According to r²SCAN, Al2MgO4 (space group P3m1) has a strongest Raman line of 410 cm-1, a strongest Raman line percent of area of 37 and a mean electronic permittivity of 2.92. When Al2MgO4 (Fd-3m) is measured, the electronic permittivity is 3 (square of refractive index).

At the r²SCAN+rVV10 and r²SCAN level, ordered Cd0.875Zn0.125Te (space group F-43m) shows a strongest Raman line of 107 cm-1, a strongest Raman line percent of area of 34, a strongest Raman line efficiency of 100 ×10⁻⁹ per cm per sr, a total Raman efficiency of 310 ×10⁻⁹ per cm per sr and a mean electronic permittivity of 7.56.

At the r²SCAN+rVV10 and r²SCAN level, FH4LiNO3P (space group P21/c) shows a strongest Raman line of 3211 cm-1, a strongest Raman line percent of area of 16, a strongest Raman line efficiency of 43 ×10⁻⁹ per cm per sr, a total Raman efficiency of 270 ×10⁻⁹ per cm per sr and a mean electronic permittivity of 2.32.

At the r²SCAN level, CaIn2O6Sn (space group R3) shows a strongest Raman line of 443 cm-1, a strongest Raman line percent of area of 19, a strongest Raman line efficiency of 37 ×10⁻⁹ per cm per sr, a total Raman efficiency of 190 ×10⁻⁹ per cm per sr and a mean electronic permittivity of 4.06.